Simulation summary

V5W4Al in P4/mmm by r²SCAN => density of states at the Fermi level with spin-orbit coupling 0.63 per eV per atom, SOC-corrected cohesive energy 5.82 eV atom⁻¹
TiIrIn in C2/m by r²SCAN => density of states at the Fermi level with spin-orbit coupling 0.56 per eV per atom
Ta4CrRu3 in No. 123 by r²SCAN => density of states at the Fermi level with spin-orbit coupling 0.73 per eV per atom, SOC-corrected cohesive energy 6.80 eV atom⁻¹
TaPt2Cu2 in C2/m by r²SCAN => density of states at the Fermi level with spin-orbit coupling 0.24 per eV per atom, SOC-corrected cohesive energy 5.56 eV atom⁻¹
Hf2Ta2C3 in No. 12 by r²SCAN => density of states at the Fermi level with spin-orbit coupling 0.30 per eV per atom, SOC-corrected cohesive energy 8.01 eV atom⁻¹
BaAuIn2Al in No. 107 by r²SCAN => density of states at the Fermi level with spin-orbit coupling 0.43 per eV per atom
ScZr2Ir3 in No. 164 by r²SCAN => density of states at the Fermi level with spin-orbit coupling 0.84 per eV per atom, SOC-corrected cohesive energy 6.65 eV atom⁻¹
Sc3IrSi3 in C2/m by r²SCAN => density of states at the Fermi level with spin-orbit coupling 0.45 per eV per atom, SOC-corrected cohesive energy 5.62 eV atom⁻¹
LaSc4Au5 in P4/mmm by r²SCAN => density of states at the Fermi level with spin-orbit coupling 0.57 per eV per atom
ScHfRu2 in No. 123 by r²SCAN => density of states at the Fermi level with spin-orbit coupling 0.41 per eV per atom, SOC-corrected cohesive energy 6.32 eV atom⁻¹
Ba8Pt3Au in R-3m by r2SCAN+rVV10 => density of states at the Fermi level with spin-orbit coupling 0.67 per eV per atom
KHgMnBr6 in No. 163 by r2SCAN+U+rVV10 => density of states at the Fermi level with spin-orbit coupling 0.59 per eV per atom
ScNiPb in No. 189 by r²SCAN => density of states at the Fermi level with spin-orbit coupling 0.30 per eV per atom
Mg3NbPt4 in No. 123 by r²SCAN => density of states at the Fermi level with spin-orbit coupling 0.37 per eV per atom, SOC-corrected cohesive energy 4.83 eV atom⁻¹
La3Mg3IrPt2 in No. 189 by r²SCAN => density of states at the Fermi level with spin-orbit coupling 0.70 per eV per atom, SOC-corrected cohesive energy 4.54 eV atom⁻¹
Fe3AuO in No. 63 by r²SCAN => density of states at the Fermi level with spin-orbit coupling 0.35 per eV per atom
Fe3Pt4Ga in No. 47 by r²SCAN => density of states at the Fermi level with spin-orbit coupling 0.49 per eV per atom
TiMoSn4 in I4/mcm by r²SCAN => density of states at the Fermi level with spin-orbit coupling 0.33 per eV per atom
BaNiSn2 in Cmmm by r²SCAN => density of states at the Fermi level with spin-orbit coupling 0.59 per eV per atom
HfTi4Bi in No. 12 by r²SCAN => density of states at the Fermi level with spin-orbit coupling 0.65 per eV per atom
Gd3OsAl3Ge2 in No. 189 by r²SCAN => density of states at the Fermi level with spin-orbit coupling 0.22 per eV per atom
YRhSb2 in P4/nmm by r²SCAN => density of states at the Fermi level with spin-orbit coupling 0.57 per eV per atom
Ni6SnGe in No. 187 by r²SCAN => density of states at the Fermi level with spin-orbit coupling 0.52 per eV per atom
Fe2RhAu in P4/mmm by r²SCAN => density of states at the Fermi level with spin-orbit coupling 0.61 per eV per atom
Ru4Ga3Sn in P4/mmm by r²SCAN => density of states at the Fermi level with spin-orbit coupling 0.78 per eV per atom
Rb4CuSb2Cl12 in C2/m by r2SCAN+rVV10 => density of states at the Fermi level with spin-orbit coupling 0.12 per eV per atom
HfMn4Al in F-43m by r²SCAN => density of states at the Fermi level with spin-orbit coupling 0.60 per eV per atom, SOC-corrected cohesive energy 3.89 eV atom⁻¹
Hf6CoRh5 in No. 65 by r²SCAN => density of states at the Fermi level with spin-orbit coupling 0.73 per eV per atom, SOC-corrected cohesive energy 6.39 eV atom⁻¹
BaAuAl2 in R-3m by r²SCAN => density of states at the Fermi level with spin-orbit coupling 0.42 per eV per atom
WRu2Ir in No. 40 by r²SCAN => density of states at the Fermi level with spin-orbit coupling 0.63 per eV per atom, SOC-corrected cohesive energy 6.77 eV atom⁻¹
Pt9InAl2 in No. 123 by r²SCAN => density of states at the Fermi level with spin-orbit coupling 0.63 per eV per atom
TaNb4V in No. 164 by r²SCAN => density of states at the Fermi level with spin-orbit coupling 1.03 per eV per atom, SOC-corrected cohesive energy 6.24 eV atom⁻¹